{"compound": "MgZnPt3Si", "space_group": "R3m, No. 160", "method": "DFT-HSE06", "computed band-gap energy [eV]": 0.00}
{"compound": "PbTiF5", "space_group": "C2/c", "method": "DFT-HSE06", "computed band-gap energy [eV]": 3.50}